Simulation summary

Crystal; Space group; Theory; Average plasma frequency [eV]
Nb2CsO6; Fd-3m; r²SCAN, from the Fermi surface; 1.31
SnHf2Sc; Cmcm; r²SCAN, from the Fermi surface; 2.06
Pd5Zr4Sb5; I-4; r²SCAN, from the Fermi surface; 1.91
Mg5SbI4; I4/m; r²SCAN+rVV10, from the Fermi surface; 4.01